Calculated properties

Lu6Ge4O17 (space group P2/c) by a fit to the RPA's screening (on r²SCAN's bands) → inverse range of the screening 1.39 Å⁻¹
amorphous Fe66Co14W10P10 by r²SCAN (remark: a learned potential made the glass; some cells are partly ordered) → density 9.10 g/cm³
CClNaO2 (space group C2/m) by r²SCAN → mean Bader basin volume (Na) 9.0 Å³, mean Bader basin volume (C) 4.8 Å³, mean Bader basin volume (O) 20.1 Å³, mean Bader basin volume (Cl) 37.2 Å³
BiInSn2 (space group R3m) by r²SCAN+rVV10 → states at the Fermi level 0.44 per eV per atom
C9H7NO4Zn (space group C2/c), O vacancy defect (VO), 8f site at (0.06, 0.1, 0.57) by HSE → transition level above valence band (+2/+1) 0.69 eV, transition level below conduction band (+2/+1) 4.00 eV, transition level above valence band (+1/0) 2.08 eV, transition level below conduction band (+1/0) 2.62 eV, transition level above valence band (0/-1) 4.45 eV, transition level below conduction band (0/-1) 0.25 eV
F8Mn3Pd (space group R-3) by HSE → calculated band gap 2.73 eV
Na2UTeO7 (space group Ama2), holes by HSE06 + SOC (remark: The holes are so heavy that they may hop rather than move in bands, which the calculation assumes) → Seebeck coefficient at 900 K (doping 1e+18 per cm³) 810 μV/K, Seebeck coefficient at 900 K (doping 1e+19 per cm³) 612 μV/K, Seebeck coefficient at 900 K (doping 1e+20 per cm³) 413 μV/K, Seebeck coefficient at 900 K (doping 1e+21 per cm³) 212 μV/K
B4Fe5Y2 (space group Fmmm) by r²SCAN → interband ε2 (3 eV) 13, interband ε2 (5 eV) 8.6
CdCON2H4Cl2 (space group P-1), N vacancy defect (VN), Wyckoff position 2i (0.23, 0.84, 0.42) by r²SCAN+rVV10 with HSE06 band edges (remark: further charges may be stable) → unpaired electrons (charge +1) 0.00, unpaired electrons (charge 0) 1
GaSr2Zn (space group Fm-3m) by r²SCAN → interband ε2 (3 eV) 3.9, interband ε2 (5 eV) 5.0
HfTi2Zn3 (space group P4/mmm), neutral Hf-on-Ti antisite, 24-atom cell, from the pure elements by GAM → defect formation energy 0.07 eV
Au2Ba3Zn4 (space group C2/m) by r²SCAN → shear modulus 10.7 GPa, Young's modulus 29.4 GPa, Poisson ratio 0.37, density 7.04 g/cm³, hydrostatic bulk modulus 37.1 GPa, universal anisotropy index 0.28
C11H13N3O3 (space group P-1) by r²SCAN+rVV10 → energy above hull 203 meV/atom, cohesive energy 4.85 eV/atom, density 1.44 g/cm³
La3UO6Cl3 (space group P63/m) by r²SCAN shifted to the HSE06 gap → refractive index at 589 nm (across c) 2.13, refractive index at 589 nm (along c) 2.18
beta-lead monoxide (space group Pbcm) by r²SCAN+rVV10 → electron mass (along c) 0.26 m_e, electron mass (along b) 0.40 m_e, electron mass (along a) 0.45 m_e
LaPdAg2 (space group R3m) by SevenNet-l3i5 (machine-learned potential) → lowest optical phonon at the zone centre (negative if imaginary) 38.54 cm⁻¹
FO3V2 (space group Amm2) by r²SCAN+U → volume 10.5 Å³/atom
As4BeMgPb2 (space group I-4) by r²SCAN → lowest optical phonon at the zone centre (negative if imaginary) 52.56 cm⁻¹
AmMnSe3 (space group Cmcm) by r²SCAN → states at the Fermi level 0.73 per eV per atom
BaAs2 (space group Pc), As vacancy, site 2a at 0.11 0.49 0.24 by r²SCAN+rVV10 with HSE06 band edges → zero phonon line (electron capture at charge 0) 0.45 eV, relaxation energy (electron capture at charge 0) 0.53 eV, mean phonon energy (electron capture at charge 0) 7 meV, lower bound on the Huang Rhys factor (electron capture at charge 0) 74.7, classical barrier to nonradiative capture (electron capture at charge 0) 0.00 eV
B2HfNi2 (space group I4/mmm) by PBEsol+SOC → calculated band gap 0.00 eV
NRuY3 (space group Cmcm) by r²SCAN → resistivity times mean free path along worst axis 83.7 ×10⁻¹⁶ Ω m², spin polarisation of current -1 %
defect chalcopyrite cadmium indium telluride (space group I-4) by r²SCAN + SOC → undoped Seebeck coefficient with scattering by density of states (600 K) -904 μV/K, undoped Seebeck coefficient with scattering by density of states (900 K) -603 μV/K
CaGa5Pd2 (space group Immm) by r²SCAN (remark: metallic, and in good metals electrons carry most of the heat) → bulk over shear modulus 2.63, longitudinal sound speed 4.34 km/s, transverse sound speed 2.18 km/s, mean sound speed 2.45 km/s, Debye temperature 278 K, minimum lattice thermal conductivity 0.70 W/(m K)